r²SCAN+rVV10 with HSE06 band edges gives V on Sn's site in Ag2CdSnS4 (I-42m) an emission width at 300 K (electron capture at charge +1) of 0.27 eV.